Calculated properties

Formula, Symmetry, Theory, Result
FrCsKNbO4, I-4, PET-MAD-S 1.6 (machine-learned potential), volume of the unit cell 384.7 Å³; number of formula units Z 2; volume per atom 24.05 Å³
Li4Cd2SnPd, "P4/mmm, #123", PBEsol, volume of the unit cell 130.0 Å³; number of formula units Z 1; volume per atom 16.25 Å³
tetragonal CsPb2Br5, "I4/mcm, #140", r2SCAN+rVV10, volume of the unit cell (Z = 4) 1071 Å³
Tl5InS3, "P3, #143", r2SCAN+rVV10, volume of the unit cell (9 atoms) 261.5 Å³
Y4Te3, "R-3m, #166", LDA, "volume of the unit cell (hexagonal axes, 21 atoms) 601.1 Å³; volume per atom 28.62 Å³"
Ti2Al, "P6_3/mmc, #194", r2SCAN, volume of the unit cell (6 atoms) 98.69 Å³
LiPbSb2, P4/nmm, r2SCAN+rVV10, volume of the unit cell 208.6 Å³; number of formula units Z 2; volume per atom 26.08 Å³
PbGe4O9, "P321, #150", r2SCAN, volume of the unit cell (Z = 3) 538.9 Å³; volume per atom 12.83 Å³
fcc W, -, TPSS, volume of the unit cell 65.10 Å³; number of atoms in the cell 4
H2O, Pca21, r2SCAN+rVV10, volume of the unit cell 72.96 Å³; number of atoms in the cell 12
InAlS2, "Pnma, #62", rev-vdW-DF2, volume of the unit cell (16 atoms) 382.0 Å³
AgNO3, "R-3c, #167", MACE-MPA-0 (machine-learned potential), "volume of the unit cell (hexagonal axes, Z = 6) 431.0 Å³"